Calculated properties

Compound	Symmetry	Case	Functional	Remark	Result
La(CO₃)F	P-62m	conduction electrons	r²SCAN with spin–orbit coupling	The electrons are so heavy that they may hop rather than move in bands, which the calculation assumes	Seebeck coefficient α for a doping density of 1e+18/cm³ at 900 K -910 μV K⁻¹; Seebeck coefficient α for a doping density of 1e+19/cm³ at 900 K -712 μV K⁻¹; Seebeck coefficient α for a doping density of 1e+20/cm³ at 900 K -514 μV K⁻¹; Seebeck coefficient α for a doping density of 1e+21/cm³ at 900 K -315 μV K⁻¹
ordered Ba₀.₂₅Sr₀.₇₅TiO₃	I4mm	conduction electrons	r²SCAN with spin–orbit coupling	-	Seebeck coefficient α for a doping density of 1e+18/cm³ at 900 K -705 μV K⁻¹; Seebeck coefficient α for a doping density of 1e+19/cm³ at 900 K -507 μV K⁻¹; Seebeck coefficient α for a doping density of 1e+20/cm³ at 900 K -314 μV K⁻¹; Seebeck coefficient α for a doping density of 1e+21/cm³ at 900 K -156 μV K⁻¹
ZrSnS3	Pnma	electrons	HSE06 with spin–orbit coupling	-	Seebeck coefficient α for a doping density of 1e+18/cm³ at 900 K -699 μV K⁻¹; Seebeck coefficient α for a doping density of 1e+19/cm³ at 900 K -501 μV K⁻¹; Seebeck coefficient α for a doping density of 1e+20/cm³ at 900 K -304 μV K⁻¹; Seebeck coefficient α for a doping density of 1e+21/cm³ at 900 K -120 μV K⁻¹
AgZnGaTe3	Cm	electrons	r²SCAN with spin–orbit coupling	The undoped crystal's own electrons and holes change the coefficient by 10 μV/K or more up to 10¹⁸ per cm³ at 600 K and up to 10¹⁹ at 900 K, and the second set's often at heavier doping and lower temperature too. Those values hang on the gap, and on giving electrons and holes the same relaxation time. r2SCAN usually makes a gap too narrow. HSE06 gives these bands a gap of 0.83 eV	Seebeck coefficient α for a doping density of 1e+18/cm³ at 900 K -197 μV K⁻¹; Seebeck coefficient α for a doping density of 1e+19/cm³ at 900 K -308 μV K⁻¹; Seebeck coefficient α for a doping density of 1e+20/cm³ at 900 K -180 μV K⁻¹
Sr₃Ga₄O₉	P-1	conduction electrons	HSE06 with spin–orbit coupling	-	Seebeck coefficient α for a doping density of 1e+18/cm³ at 900 K -514 μV K⁻¹; Seebeck coefficient α for a doping density of 1e+19/cm³ at 900 K -318 μV K⁻¹; Seebeck coefficient α for a doping density of 1e+20/cm³ at 900 K -141 μV K⁻¹
TlInS₂-III	-	hole-type charge carriers	HSE06 with spin–orbit coupling	-	Seebeck coefficient α for a doping density of 1e+18/cm³ at 900 K 400 μV K⁻¹; Seebeck coefficient α for a doping density of 1e+19/cm³ at 900 K 397 μV K⁻¹; Seebeck coefficient α for a doping density of 1e+20/cm³ at 900 K 207 μV K⁻¹
Tl₂PdSe₂	Pbam	conduction electrons	r²SCAN with spin–orbit coupling	The undoped crystal's own electrons and holes change the coefficient by 10 μV/K or more up to 10²⁰ per cm³ at 300 K, up to 10²¹ at 600 K and up to 10²¹ at 900 K, and the second set's often at heavier doping and lower temperature too. Those values hang on the overlap, and on giving electrons and holes the same relaxation time. r2SCAN can close a real gap. HSE06 gives these bands a gap of 0.11 eV	Seebeck coefficient α for a doping density of 1e+18/cm³ at 900 K -50 μV K⁻¹; Seebeck coefficient α for a doping density of 1e+19/cm³ at 900 K -52 μV K⁻¹; Seebeck coefficient α for a doping density of 1e+20/cm³ at 900 K -67 μV K⁻¹; Seebeck coefficient α for a doping density of 1e+21/cm³ at 900 K -99 μV K⁻¹
Ba5Zn2(BO3)4F2	C2/c	holes	HSE06 with spin–orbit coupling	The holes are so heavy that they may hop rather than move in bands, which the calculation assumes	Seebeck coefficient α for a doping density of 1e+18/cm³ at 900 K 807 μV K⁻¹; Seebeck coefficient α for a doping density of 1e+19/cm³ at 900 K 609 μV K⁻¹; Seebeck coefficient α for a doping density of 1e+20/cm³ at 900 K 411 μV K⁻¹; Seebeck coefficient α for a doping density of 1e+21/cm³ at 900 K 219 μV K⁻¹
langasite-type Ba₃Zn₃(TeO₆)(PO₄)₂	-	conduction electrons	HSE06 with spin–orbit coupling	-	Seebeck coefficient α for a doping density of 1e+18/cm³ at 900 K -550 μV K⁻¹; Seebeck coefficient α for a doping density of 1e+19/cm³ at 900 K -353 μV K⁻¹; Seebeck coefficient α for a doping density of 1e+20/cm³ at 900 K -169 μV K⁻¹
Al₂SeS₂	I4₁md	conduction electrons	r²SCAN with spin–orbit coupling	-	Seebeck coefficient α for a doping density of 1e+18/cm³ at 900 K -525 μV K⁻¹; Seebeck coefficient α for a doping density of 1e+19/cm³ at 900 K -329 μV K⁻¹; Seebeck coefficient α for a doping density of 1e+20/cm³ at 900 K -155 μV K⁻¹
ordered Cd₀.₂₅Zn₀.₇₅O	Pmn2₁	hole-type charge carriers	HSE06 with spin–orbit coupling	-	Seebeck coefficient α for a doping density of 1e+18/cm³ at 900 K 791 μV K⁻¹; Seebeck coefficient α for a doping density of 1e+19/cm³ at 900 K 593 μV K⁻¹; Seebeck coefficient α for a doping density of 1e+20/cm³ at 900 K 396 μV K⁻¹; Seebeck coefficient α for a doping density of 1e+21/cm³ at 900 K 208 μV K⁻¹
Ba₂GaTaO₆	Fm-3m	hole-type charge carriers	r²SCAN with spin–orbit coupling	-	Seebeck coefficient α for a doping density of 1e+18/cm³ at 900 K 857 μV K⁻¹; Seebeck coefficient α for a doping density of 1e+19/cm³ at 900 K 658 μV K⁻¹; Seebeck coefficient α for a doping density of 1e+20/cm³ at 900 K 460 μV K⁻¹; Seebeck coefficient α for a doping density of 1e+21/cm³ at 900 K 263 μV K⁻¹
ordered Mg₀.₅Hg₀.₅Se	Pmn2₁	hole-type charge carriers	HSE06 with spin–orbit coupling	-	Seebeck coefficient α for a doping density of 1e+18/cm³ at 900 K 629 μV K⁻¹; Seebeck coefficient α for a doping density of 1e+19/cm³ at 900 K 433 μV K⁻¹; Seebeck coefficient α for a doping density of 1e+20/cm³ at 900 K 245 μV K⁻¹; Seebeck coefficient α for a doping density of 1e+21/cm³ at 900 K 105 μV K⁻¹
Ba₂MoO₃F₄	Cc	conduction electrons	HSE06 with spin–orbit coupling	-	Seebeck coefficient α for a doping density of 1e+18/cm³ at 900 K -790 μV K⁻¹; Seebeck coefficient α for a doping density of 1e+19/cm³ at 900 K -591 μV K⁻¹; Seebeck coefficient α for a doping density of 1e+20/cm³ at 900 K -393 μV K⁻¹; Seebeck coefficient α for a doping density of 1e+21/cm³ at 900 K -196 μV K⁻¹
Zr(H₂PO₄)(PO₄)·2H₂O	P2₁	hole-type charge carriers	r²SCAN with spin–orbit coupling	The holes are so heavy that they may hop rather than move in bands, which the calculation assumes	Seebeck coefficient α for a doping density of 1e+18/cm³ at 900 K 828 μV K⁻¹; Seebeck coefficient α for a doping density of 1e+19/cm³ at 900 K 630 μV K⁻¹; Seebeck coefficient α for a doping density of 1e+20/cm³ at 900 K 431 μV K⁻¹; Seebeck coefficient α for a doping density of 1e+21/cm³ at 900 K 232 μV K⁻¹
LaCuOSe	P4/nmm	hole-type charge carriers	HSE06 with spin–orbit coupling	-	Seebeck coefficient α for a doping density of 1e+18/cm³ at 900 K 680 μV K⁻¹; Seebeck coefficient α for a doping density of 1e+19/cm³ at 900 K 482 μV K⁻¹; Seebeck coefficient α for a doping density of 1e+20/cm³ at 900 K 290 μV K⁻¹; Seebeck coefficient α for a doping density of 1e+21/cm³ at 900 K 126 μV K⁻¹
KNO₂	Cm	conduction electrons	HSE06 with spin–orbit coupling	The electrons are so heavy that they may hop rather than move in bands, which the calculation assumes	Seebeck coefficient α for a doping density of 1e+18/cm³ at 900 K -859 μV K⁻¹; Seebeck coefficient α for a doping density of 1e+19/cm³ at 900 K -660 μV K⁻¹; Seebeck coefficient α for a doping density of 1e+20/cm³ at 900 K -462 μV K⁻¹; Seebeck coefficient α for a doping density of 1e+21/cm³ at 900 K -262 μV K⁻¹
AlPSe₂S₂	P222	hole-type charge carriers	HSE06 with spin–orbit coupling	-	Seebeck coefficient α for a doping density of 1e+18/cm³ at 900 K 685 μV K⁻¹; Seebeck coefficient α for a doping density of 1e+19/cm³ at 900 K 486 μV K⁻¹; Seebeck coefficient α for a doping density of 1e+20/cm³ at 900 K 289 μV K⁻¹; Seebeck coefficient α for a doping density of 1e+21/cm³ at 900 K 100 μV K⁻¹
Ba₂SrMoO₆	I4/m	conduction electrons	HSE06 with spin–orbit coupling	-	Seebeck coefficient α for a doping density of 1e+18/cm³ at 900 K -722 μV K⁻¹; Seebeck coefficient α for a doping density of 1e+19/cm³ at 900 K -524 μV K⁻¹; Seebeck coefficient α for a doping density of 1e+20/cm³ at 900 K -328 μV K⁻¹; Seebeck coefficient α for a doping density of 1e+21/cm³ at 900 K -148 μV K⁻¹
Zn₃Al₂Te₆	R3	hole-type charge carriers	r²SCAN with spin–orbit coupling	-	Seebeck coefficient α for a doping density of 1e+18/cm³ at 900 K 654 μV K⁻¹; Seebeck coefficient α for a doping density of 1e+19/cm³ at 900 K 456 μV K⁻¹; Seebeck coefficient α for a doping density of 1e+20/cm³ at 900 K 261 μV K⁻¹; Seebeck coefficient α for a doping density of 1e+21/cm³ at 900 K 93 μV K⁻¹
ZrSnO₄	Cmmm	hole-type charge carriers	HSE06 with spin–orbit coupling	-	Seebeck coefficient α for a doping density of 1e+18/cm³ at 900 K 717 μV K⁻¹; Seebeck coefficient α for a doping density of 1e+19/cm³ at 900 K 519 μV K⁻¹; Seebeck coefficient α for a doping density of 1e+20/cm³ at 900 K 324 μV K⁻¹; Seebeck coefficient α for a doping density of 1e+21/cm³ at 900 K 152 μV K⁻¹
InTe	R3m	hole-type charge carriers	HSE06 with spin–orbit coupling	-	Seebeck coefficient α for a doping density of 1e+18/cm³ at 900 K 478 μV K⁻¹; Seebeck coefficient α for a doping density of 1e+19/cm³ at 900 K 310 μV K⁻¹; Seebeck coefficient α for a doping density of 1e+20/cm³ at 900 K 140 μV K⁻¹
RhAsP	P2₁/c	conduction electrons	HSE06 with spin–orbit coupling	-	Seebeck coefficient α for a doping density of 1e+18/cm³ at 900 K 120 μV K⁻¹; Seebeck coefficient α for a doping density of 1e+19/cm³ at 900 K -527 μV K⁻¹; Seebeck coefficient α for a doping density of 1e+20/cm³ at 900 K -413 μV K⁻¹; Seebeck coefficient α for a doping density of 1e+21/cm³ at 900 K -215 μV K⁻¹
ordered BaTe₀.₂S₀.₈	C2/m	hole-type charge carriers	HSE06 with spin–orbit coupling	-	Seebeck coefficient α for a doping density of 1e+18/cm³ at 900 K 666 μV K⁻¹; Seebeck coefficient α for a doping density of 1e+19/cm³ at 900 K 468 μV K⁻¹; Seebeck coefficient α for a doping density of 1e+20/cm³ at 900 K 271 μV K⁻¹; Seebeck coefficient α for a doping density of 1e+21/cm³ at 900 K 88 μV K⁻¹
K2Sn(OH)6	R-3	holes	r²SCAN with spin–orbit coupling	The holes are so heavy that they may hop rather than move in bands, which the calculation assumes	Seebeck coefficient α for a doping density of 1e+18/cm³ at 900 K 880 μV K⁻¹; Seebeck coefficient α for a doping density of 1e+19/cm³ at 900 K 682 μV K⁻¹; Seebeck coefficient α for a doping density of 1e+20/cm³ at 900 K 484 μV K⁻¹; Seebeck coefficient α for a doping density of 1e+21/cm³ at 900 K 285 μV K⁻¹
Na₂PtF₆	P321	conduction electrons	HSE06 with spin–orbit coupling	The electrons are so heavy that they may hop rather than move in bands, which the calculation assumes	Seebeck coefficient α for a doping density of 1e+18/cm³ at 900 K -882 μV K⁻¹; Seebeck coefficient α for a doping density of 1e+19/cm³ at 900 K -684 μV K⁻¹; Seebeck coefficient α for a doping density of 1e+20/cm³ at 900 K -485 μV K⁻¹; Seebeck coefficient α for a doping density of 1e+21/cm³ at 900 K -284 μV K⁻¹
2H-CuInO₂	-	hole-type charge carriers	r²SCAN with spin–orbit coupling	The undoped crystal's own electrons and holes change the coefficient by 10 μV/K or more up to 10¹⁹ per cm³ at 600 K and up to 10²⁰ at 900 K, and the second set's often at heavier doping and lower temperature too. Those values, of which some even have their sign reversed, hang on the gap, and on giving electrons and holes the same relaxation time. r2SCAN usually makes a gap too narrow. HSE06 gives these bands a gap of 1.68 eV	Seebeck coefficient α for a doping density of 1e+18/cm³ at 900 K -201 μV K⁻¹; Seebeck coefficient α for a doping density of 1e+19/cm³ at 900 K 75 μV K⁻¹; Seebeck coefficient α for a doping density of 1e+20/cm³ at 900 K 460 μV K⁻¹; Seebeck coefficient α for a doping density of 1e+21/cm³ at 900 K 278 μV K⁻¹
AgZn₂AlS₄	I-42m	conduction electrons	HSE06 with spin–orbit coupling	-	Seebeck coefficient α for a doping density of 1e+18/cm³ at 900 K -445 μV K⁻¹; Seebeck coefficient α for a doping density of 1e+19/cm³ at 900 K -252 μV K⁻¹; Seebeck coefficient α for a doping density of 1e+20/cm³ at 900 K -95 μV K⁻¹
Ba₂LaInO₅	Cmc2₁	conduction electrons	r²SCAN with spin–orbit coupling	-	Seebeck coefficient α for a doping density of 1e+18/cm³ at 900 K -533 μV K⁻¹; Seebeck coefficient α for a doping density of 1e+19/cm³ at 900 K -336 μV K⁻¹; Seebeck coefficient α for a doping density of 1e+20/cm³ at 900 K -155 μV K⁻¹
Sc₂GeS₄	Pnma	conduction electrons	r²SCAN with spin–orbit coupling	-	Seebeck coefficient α for a doping density of 1e+18/cm³ at 900 K -710 μV K⁻¹; Seebeck coefficient α for a doping density of 1e+19/cm³ at 900 K -514 μV K⁻¹; Seebeck coefficient α for a doping density of 1e+20/cm³ at 900 K -318 μV K⁻¹; Seebeck coefficient α for a doping density of 1e+21/cm³ at 900 K -138 μV K⁻¹
AgScCr₂O₈·2H₂O	P-1	conduction electrons	HSE06 with spin–orbit coupling	-	Seebeck coefficient α for a doping density of 1e+18/cm³ at 900 K -822 μV K⁻¹; Seebeck coefficient α for a doping density of 1e+19/cm³ at 900 K -624 μV K⁻¹; Seebeck coefficient α for a doping density of 1e+20/cm³ at 900 K -425 μV K⁻¹; Seebeck coefficient α for a doping density of 1e+21/cm³ at 900 K -228 μV K⁻¹
BaBi2O6	Fddd	electrons	r²SCAN with spin–orbit coupling	-	Seebeck coefficient α for a doping density of 1e+18/cm³ at 900 K -544 μV K⁻¹; Seebeck coefficient α for a doping density of 1e+19/cm³ at 900 K -348 μV K⁻¹; Seebeck coefficient α for a doping density of 1e+20/cm³ at 900 K -166 μV K⁻¹